Computed values

PBEsol gives Ti2CdC MAX phase a cell volume per atom of 14.5 Å³/atom.